Calculated properties

C7H13IO5 (space group C2) by r2SCAN+rVV10 => I 5p orbital occupancy per atom 5.0, iodine 5p band centre (filled states only, valence band top at zero) -1.35 eV
Hf3Mn3Ge2Si (space group P-62m, No. 189) by r²SCAN => Ge 4p orbital occupancy per atom 3.3, occupied Ge 4p band center relative to the Fermi level -3.34 eV, Si 3p orbital occupancy per atom 3.3, occupied Si 3p band center relative to the Fermi level -3.66 eV
intermetallic LaScPd2 (space group P4/mmm, No. 123) by r²SCAN => Pd 4d orbital occupancy per atom 9.3, occupied Pd 4d band center relative to the Fermi level -3.43 eV
calcium rhodium boride CaRh3B2 (space group P6/mmm, No. 191) by r²SCAN => Rh 4d orbital occupancy per atom 8.3, occupied Rh 4d band center relative to the Fermi level -3.31 eV, B 2p orbital occupancy per atom 2.4, occupied B 2p band center relative to the Fermi level -4.52 eV
intermetallic PtIn3Ga (space group C2/m, No. 12) by r²SCAN => Pt 5d orbital occupancy per atom 9.0, occupied Pt 5d band center relative to the Fermi level -3.75 eV, In 5s orbital occupancy per atom 1.2, occupied In 5s band center relative to the Fermi level -5.15 eV, In 5p orbital occupancy per atom 1.8, occupied In 5p band center relative to the Fermi level -3.60 eV
Cu6ZnGa2 (space group C2/m) by r²SCAN => Cu 3d orbital occupancy per atom 9.8, occupied Cu 3d band center relative to the Fermi level -3.44 eV, Zn 3d orbital occupancy per atom 10, occupied Zn 3d band center relative to the Fermi level -8.01 eV, Ga 4s orbital occupancy per atom 1.4, occupied Ga 4s band center relative to the Fermi level -7.33 eV
yttrium mercury sulfide Y2HgS4 (space group Fd-3m, No. 227) by r2SCAN+rVV10 => Y 4d orbital occupancy per atom 1.7, Hg 5d orbital occupancy per atom 9.9, mercury 5d band centre (filled states only, valence band top at zero) -6.03 eV, S 3p orbital occupancy per atom 4.8, sulfur 3p band centre (filled states only, valence band top at zero) -1.75 eV
rubidium bismuth cadmium oxide Rb3BiCd2O6 (space group C2/m, No. 12) by r²SCAN => Cd 4d orbital occupancy per atom 10, cadmium 4d band centre (filled states only, valence band top at zero) -6.27 eV, O 2p orbital occupancy per atom 5.2, oxygen 2p band centre (filled states only, valence band top at zero) -1.57 eV
K2BaThO4 (space group P2/m) by r²SCAN => K 3p orbital occupancy per atom 6.0, potassium 3p band centre (filled states only, valence band top at zero) -12.93 eV, Ba 5p orbital occupancy per atom 5.9, barium 5p band centre (filled states only, valence band top at zero) -10.60 eV, Th 6d orbital occupancy per atom 1.5, thorium 6d band centre (filled states only, valence band top at zero) -1.95 eV
Nb7B4C4 (space group Immm, No. 71) by r²SCAN => Nb 4d orbital occupancy per atom 4.0, B 2p orbital occupancy per atom 2.4, C 2p orbital occupancy per atom 3.2, occupied C 2p band center relative to the Fermi level -4.48 eV
barium platinum germanide BaPt2Ge (space group Pnma, No. 62) by r²SCAN => Ba 5p orbital occupancy per atom 6.0, occupied Ba 5p band center relative to the Fermi level -13.53 eV, Pt 5d orbital occupancy per atom 9.2, occupied Pt 5d band center relative to the Fermi level -3.19 eV, Ge 4s orbital occupancy per atom 1.5, occupied Ge 4s band center relative to the Fermi level -9.26 eV
Gd4N2Se3 (space group C2/m) by r²SCAN => Se 4p orbital occupancy per atom 4.7, selenium 4p band centre (filled states only, valence band top at zero) -2.12 eV
TaI2Br3 (space group Pmmn, No. 59) by r2SCAN+rVV10 => Ta 5d orbital occupancy per atom 3.5, I 5p orbital occupancy per atom 5.1, iodine 5p band centre (filled states only, valence band top at zero) -1.45 eV, Br 4p orbital occupancy per atom 5.3, bromine 4p band centre (filled states only, valence band top at zero) -2.03 eV
TlBrO4 (space group Pnma) by r²SCAN => Tl 6s orbital occupancy per atom 2.0, thallium 6s band centre (filled states only, valence band top at zero) -1.78 eV, Tl 6p orbital occupancy per atom 0.4, thallium 6p band centre (filled states only, valence band top at zero) -3.36 eV, Br 4p orbital occupancy per atom 1.7, bromine 4p band centre (filled states only, valence band top at zero) -6.55 eV
CaAg2ZnGa (space group Imm2) by r²SCAN => Ga 4p orbital occupancy per atom 2.9, occupied Ga 4p band center relative to the Fermi level -2.59 eV
MgTi (space group P4/nmm) by r²SCAN => Ti 3d orbital occupancy per atom 3.0, occupied Ti 3d band center relative to the Fermi level -1.41 eV
YMg2ZnSn2 (space group Pmc21) by r²SCAN => Sn 5p orbital occupancy per atom 3.9, occupied Sn 5p band center relative to the Fermi level -2.85 eV
copper iron aluminum oxide CuFeAlO4 (space group P4122, No. 91) by r2SCAN+U => Cu 3d orbital occupancy per atom 9.2, copper 3d band centre (filled states only, valence band top at zero) -3.77 eV, Fe 3d orbital occupancy per atom 5.6, iron 3d band centre (filled states only, valence band top at zero) -6.04 eV, Al 3p orbital occupancy per atom 0.6, aluminum 3p band centre (filled states only, valence band top at zero) -4.63 eV
K4Ru2OF10 (space group I4/mmm) by r²SCAN => K 3p orbital occupancy per atom 6.0, potassium 3p band centre (filled states only, valence band top at zero) -12.37 eV, Ru 4d orbital occupancy per atom 5.8, ruthenium 4d band centre (filled states only, valence band top at zero) -3.25 eV, O 2p orbital occupancy per atom 4.5, oxygen 2p band centre (filled states only, valence band top at zero) -6.48 eV
CaScMg2Au4 (space group R-3m) by r²SCAN => Sc 3d orbital occupancy per atom 2.0, occupied Sc 3d band center relative to the Fermi level -2.54 eV, Au 5d orbital occupancy per atom 9.8, occupied Au 5d band center relative to the Fermi level -4.90 eV
Ge2N3H (space group Cmc21) by r²SCAN => Ge 4s orbital occupancy per atom 0.8, germanium 4s band centre (filled states only, valence band top at zero) -9.97 eV, Ge 4p orbital occupancy per atom 1.2, germanium 4p band centre (filled states only, valence band top at zero) -4.25 eV, N 2p orbital occupancy per atom 4.4, nitrogen 2p band centre (filled states only, valence band top at zero) -3.00 eV
potassium chromium oxide KCr2O4 (space group P2/m, No. 10) by r2SCAN+U => K 3p orbital occupancy per atom 5.9, occupied K 3p band center relative to the Fermi level -13.01 eV, Cr 3d orbital occupancy per atom 4.0, occupied Cr 3d band center relative to the Fermi level -2.70 eV, O 2p orbital occupancy per atom 5.0, occupied O 2p band center relative to the Fermi level -3.41 eV
LiCrCl4 (space group Imma) by r2SCAN+U => Cr 3d orbital occupancy per atom 4.4, chromium 3d band centre (filled states only, valence band top at zero) -2.57 eV, Cl 3p orbital occupancy per atom 5.5, chlorine 3p band centre (filled states only, valence band top at zero) -2.30 eV
cesium strontium bismuth arsenide Cs2Sr2BiAs (space group P4mm, No. 99) by r2SCAN+rVV10 => Cs 5p orbital occupancy per atom 6.0, cesium 5p band centre (filled states only, valence band top at zero) -9.42 eV, Bi 6s orbital occupancy per atom 1.8, bismuth 6s band centre (filled states only, valence band top at zero) -9.03 eV, Bi 6p orbital occupancy per atom 4.9, bismuth 6p band centre (filled states only, valence band top at zero) -0.44 eV